## In3O4 (Fd-3m, No. 227), (311) surface
DFT (r2SCAN) results
work function: 4.2 eV